intermetallic RuRhAl₂ (space group Fm3̄m) by PBEsol → cell volume (Z = 4) 211.1 Å³, volume per atom 13.19 Å³
LiAg2TaSe4 (space group P222) by PBEsol → unit-cell volume 199.7 Å³, number of formula units Z 1
intermetallic Ti₂Rh₃Au (space group P2/m) by PBEsol → volume of the conventional unit cell (6 atoms) 86.94 Å³, volume per atom 14.49 Å³
scandium tantalum niobium oxide Sc₂TaNbO₈ (space group P2) by r2SCAN → volume of the unit cell 140.5 Å³, number of formula units Z 1, volume per atom 11.71 Å³
alpha-quartz silicon dioxide (space group P3₂21) by PBEsol → unit cell volume (Z = 3) 115.5 Å³, volume per atom 12.83 Å³
TiNb2Os3 (space group P4/mmm) by r2SCAN → conventional cell volume 93.18 Å³, number of atoms in the cell 6
tantalum molybdenum silicide Ta₂MoSi₆ (space group C222) by r2SCAN → unit cell volume 252.7 Å³, number of formula units Z 2
intermetallic Mn₂FePtNi₄ (space group P1̄) by MACE-MPA-0 (machine-learned potential) → cell volume V 98.04 Å³, number of atoms in the cell 8
S4 Si1 Tl1 Y1 (space group P2₁2₁2₁) by r2SCAN+rVV10 → conventional cell volume (28 atoms) 679.8 Å³, volume per atom 24.28 Å³
Rb2ZnCoCl6 (space group P-3m1) by r2SCAN → volume of the unit cell (10 atoms) 254.3 Å³
Hg1 O6 Pd1 Te1 (space group P3̄1c) by r2SCAN+rVV10 → unit-cell volume 227.7 Å³, number of formula units Z 2
barium strontium beryllium nitride BaSrBe₄N₄ (space group P4/nbm) by HSE06 → cell volume V 250.6 Å³, number of formula units Z 2, volume per atom 12.53 Å³